DFT results

| crystal | method | remark | result |
|---|---|---|---|
| RbCl(110)/BeSe(110), lattice match 2 | r2SCAN+rVV10 with HSE06 band edges | - | valence offset (film less substrate) -0.979 eV; conduction offset (film less substrate) 1.98 eV |
| ZnSnAs2(110)/InGaP2(100) [zincblende (110)] | r2SCAN+rVV10 with HSE06 band edges | not checked against measurements | valence offset (film less substrate) 0.48 eV; conduction offset (film less substrate) -0.65 eV |
| CuBr(110)/ZnSiAs2(110) | r2SCAN+rVV10 with dielectric-dependent hybrid r2SCAN band edges | this method missed its lab check | valence offset (film less substrate) -0.71 eV; conduction offset (film less substrate) 0.19 eV |
| RbLuO2(10-14)/MgGeO3(11-1) | r2SCAN+rVV10 with HSE06 band edges | - | valence offset (film less substrate) 0.25 eV; conduction offset (film less substrate) 0.83 eV |
| Mg3NF3(100)/Si(100) | r2SCAN+rVV10 with HSE06 band edges | - | valence offset (film less substrate) -3.08 eV; conduction offset (film less substrate) 1.29 eV |
| cubic CdSe(110)/InGaAs2(100) [zincblende (110)], lattice match 3 | r2SCAN+rVV10 with HSE06 band edges | - | valence offset (film less substrate) -1.05 eV; conduction offset (film less substrate) -0.216 eV |
| BaSrTi2O6(100) [perovskite (110)]/trigonal Si3N4(10-10) | r2SCAN+rVV10 with HSE06 band edges | - | valence offset (film less substrate) -1.67 eV; conduction offset (film less substrate) -4.50 eV |
| C2/m AlNbO4(110) on F-43m CuCl(110) | r2SCAN+rVV10 with HSE06 band edges | - | valence offset (film less substrate) -3.66 eV; conduction offset (film less substrate) -0.91 eV |
| cubic ZnS(110)/LiTaO3(11-20) | r2SCAN+rVV10 with HSE06 band edges | - | valence offset (film less substrate) 2.27 eV; conduction offset (film less substrate) 0.435 eV |
| P4/nmm PrSF(001) on Cmcm Ta3N5(001) | r2SCAN+rVV10 with HSE06 band edges | 4f levels left out | valence offset (film less substrate) -1.14 eV; conduction offset (film less substrate) -1.30 eV |
| ε-GaSe(0001)/CsS(010) | r2SCAN+rVV10 with HSE06 band edges | - | valence offset (film less substrate) -0.75 eV; conduction offset (film less substrate) -1.67 eV |
| KO(111)/CaMg2Sb2(0001) | r2SCAN+rVV10 with HSE06 band edges | - | valence offset (film less substrate) -2.61 eV; conduction offset (film less substrate) 0.451 eV |
| ScAl3N4(010) [wurtzite (11-20)]/SiGe(110) | r2SCAN+rVV10 with HSE06 band edges | - | valence offset (film less substrate) -2.81 eV; conduction offset (film less substrate) 1.22 eV |
| B6P(01-12)/CuGaS2(101) | r2SCAN+rVV10 with HSE06 band edges | - | valence offset (film less substrate) -0.590 eV; conduction offset (film less substrate) 0.429 eV |
| Pnma Sb2Se3(100) on I-4 ZnGa2Te4(100) | r2SCAN+rVV10 with HSE06 band edges | - | valence offset (film less substrate) 0.48 eV; conduction offset (film less substrate) 0.28 eV |
| BaSrTi2O6(110) [perovskite (100)]/SiB3(110) | r2SCAN+rVV10 with HSE06 band edges | - | valence offset (film less substrate) -2.32 eV; conduction offset (film less substrate) -1.20 eV |
| Al5C3N(0001)/PbSe(111) | r2SCAN+rVV10 with HSE06 band edges | - | valence offset (film less substrate) -0.886 eV |
| MgB7(010)/Ca3SnO(110) | r2SCAN+rVV10 with HSE06 band edges | - | valence offset (film less substrate) -1.51 eV; conduction offset (film less substrate) 0.40 eV |
| Sr2TiO4(001)/AgScSe2(10-12) | r2SCAN+rVV10 with HSE06 band edges | - | valence offset (film less substrate) -2.98 eV; conduction offset (film less substrate) -0.80 eV |
| Na2O(110)/CdZnTe2(100) [zincblende (110)] | r2SCAN+rVV10 with HSE06 band edges | - | valence offset (film less substrate) -1.19 eV; conduction offset (film less substrate) 0.88 eV |
| P4/nmm LaCuOS(102) on Fm-3m NaCl(100) | r2SCAN+rVV10 with HSE06 band edges | - | valence offset (film less substrate) 3.31 eV; conduction offset (film less substrate) -0.520 eV |
| Li3TaO4(20-1)/BaTe3(100) | r2SCAN+rVV10 with HSE06 band edges | - | valence offset (film less substrate) -3.08 eV; conduction offset (film less substrate) 1.69 eV |
| F-43m ZnSe(110) on R-3m RbLuS2(10-14) | r2SCAN+rVV10 with HSE06 band edges | - | valence offset (film less substrate) 0.131 eV; conduction offset (film less substrate) -0.760 eV |
| R-3m TlBiS2(0001) on R-3m Sb2Te2Se(0001) | r2SCAN+rVV10 with HSE06 band edges | - | valence offset (film less substrate) 0.393 eV; conduction offset (film less substrate) 0.583 eV |